First-principles data

formula & symmetry & functional & distance to the convex hull [meV atom⁻¹] & cohesive energy per atom [eV per atom] & density of states at the Fermi energy [per eV per atom] & unrenormalized Sommerfeld coefficient γ_0 [mJ/(mol K²)] & crystallographic density D_x [g/cc] & spin-orbit-corrected formation energy per atom [eV per atom] \\
\hline
LaTaCo & P4/nmm & DFT (r2SCAN) & 106 & 5.57 & 0.79 & 5.58 & 10.01 & -0.038 \\